Simulation summary

Task: estimate the DFT-r2SCAN result for tetragonal indium sulphide.
Answer: unit cell volume (80 atoms) 1925 Å³

Q: What does DFT-PBE give for RbY2F7 in Fd-3m, No. 227?
A: The unit cell volume is 1368 Å³ and the number of formula units Z is 8.

Q: What does DFT-r2SCAN give for Ba2(O2)3 in C2/m, No. 12?
A: The unit cell volume (Z = 2) is 260.3 Å³ and the volume per atom is 16.27 Å³.

Task: estimate the DFT-r2SCAN result for Ca6Mg(CO3)7 in R-3, No. 148.
Answer: unit cell volume (hexagonal axes) 2463 Å³, number of atoms in the cell 210 and volume per atom 11.73 Å³

Task: estimate the r2SCAN+rVV10 result for BaYbAsBr in R3m.
Answer: unit cell volume (hexagonal axes) 377.4 Å³ and number of atoms in the cell 12

Task: estimate the WC result for CsRbLi4As2 in Pmm2.
Answer: unit cell volume 204.3 Å³ and number of atoms in the cell 8

Q: What does DFT-PBEsol give for HCdOCl in P63mc, No. 186?
A: The unit cell volume (8 atoms) is 118.3 Å³.

Task: estimate the DFT-r2SCAN result for BaPd(PO4)2 in C2/m.
Answer: unit cell volume (Z = 2) 321.8 Å³

Task: estimate the DFT-r2SCAN result for ordered NiIn0.5Al0.5 in P4/mmm, No. 123.
Answer: unit cell volume (4 atoms) 53.72 Å³ and volume per atom 13.43 Å³

Task: estimate the EAM (force field) result for Pt4NiCu4 in I4/mmm, No. 139.
Answer: unit cell volume (18 atoms) 225.6 Å³

Q: What does DFT-r2SCAN give for MnAuSi2 in Pmmn, No. 59?
A: The unit cell volume (Z = 20) is 1057 Å³.

Q: What does DFT-r2SCAN give for corundum vanadium trioxide in R-3c, No. 167 (remark: doubtful)?
A: The unit cell volume (hexagonal axes, Z = 6) is 300.1 Å³ and the volume per atom is 10.00 Å³.

Q: What does r2SCAN+rVV10 give for Y4MnSe7 in Cm?
A: The unit cell volume is 594.5 Å³ and the number of atoms in the cell is 24.

Q: What does MACE-MPA-0 (machine-learned potential) give for 10H-zinc(II) sulfide?
A: The unit cell volume is 404.4 Å³, the number of formula units Z is 10 and the volume per atom is 20.22 Å³.

Q: What does DFT-r2SCAN give for AlMo2N5 in P-1, No. 2?
A: The unit cell volume is 902.4 Å³ and the number of formula units Z is 8.

Task: estimate the DFT-r2SCAN result for CsCl-type ScAg.
Answer: unit cell volume 39.95 Å³, number of atoms in the cell 2 and volume per atom 19.98 Å³